First-principles data

When a neutral Ti vacancy in Ga2Ti2O7 in P21/c (44-atom cell) is calculated with DFT-PBEsol, the calculated maximum bandgap in the neighbourhood of the Fermi energy is 2.218 eV and the calculated gap between the highest occupied and lowest unoccupied levels is 0.353 eV.